formula, symmetry, system, theory, (0/-) acceptor level above the valence band [eV], (0/-) acceptor level below the conduction band [eV]
MgZnS2, No. 115, N substituting for S (NS), r2SCAN with HSE06 band edges, 0.94, 2.87
Cu2S, P43212, S vacancy, r2SCAN with HSE06 band edges, 1.62, 0.12